Computed values

Mg3RhAg2 [P4/mmm] was studied in DFT (PBEsol), where its conventional cell volume (Z = 1) equals 99.83 Å³ and its volume per atom equals 16.64 Å³.
Within r2SCAN+rVV10, Co3 Cu1 Nb1 Ta1 [R3m] (remark: doubtful: a missing or small moment may come from starting with too little spin, or none) is found to have a volume of the conventional unit cell (hexagonal axes, Z = 3) of 225.3 Å³ and a volume per atom of 12.51 Å³.